AuCuNiSe (P21/m) / r²SCAN+rVV10 / conventional cell volume: 491.2 Å³ / number of atoms in the cell: 32
Ba7Fe5Ge2O20 (R-3m) / r²SCAN+U / conventional cell volume (hexagonal axes, Z = 3): 1422 Å³
LiNaCsP (R3m) / PBEsol / conventional cell volume (hexagonal axes): 356.6 Å³ / number of atoms in the cell: 12 / volume per atom: 29.72 Å³
InGa3Sb4 (P-43m) / PBEsol / conventional cell volume: 239.8 Å³ / number of formula units Z: 1